Simulation summary

(100) monoclinic La2NiAgZn surface (P2_1/m), outermost layer Zn, subsurface Ag by r2SCAN => surface formation energy 0.83 J/m^2
Ba3PdIn2 (C2/c), (130) surface by r2SCAN => surface formation energy 0.48 J/m^2
(10-17) rhombohedral Y6C3Te2 surface (R-3m) by r2SCAN => surface formation energy 0.97 J/m^2
Sc4AgZn3 (P4/mmm), (104) surface by r2SCAN => surface formation energy 1.40 J/m^2
Ta2Nb6O (I4/mmm), (001) surface by r2SCAN => surface formation energy 2.56 J/m^2
hexagonal titanium phosphide (TiP) (P6_3/mmc), (10-11) slab, outermost layer half a layer of P, subsurface P and Ti by r2SCAN => surface formation energy 1.65 J/m^2
(010) orthorhombic Cs2PdS2 surface (Immm), 14.7 Å film by HSE06 => surface formation energy 0.44 J/m^2
(10-10) hexagonal Gd3Au2In3 surface (P-62m) by r2SCAN+rVV10 => surface formation energy 1.29 J/m^2
ZrTiAs (I4/mmm), (001) surface, ending in Zr over As by r2SCAN => surface formation energy 1.89 J/m^2
(01-12) rhombohedral YAgO2 surface (R-3m) by r2SCAN (remark: perhaps lowered by a distortion) => surface formation energy 0.61 J/m^2
(010) orthorhombic Ti4GaB6 surface (Cmmm) by PBEsol => surface formation energy 1.83 J/m^2
(101) tetragonal NbPd surface (P4/mmm), 11.5 Å film by SCAN+rVV10 => surface formation energy 2.42 J/m^2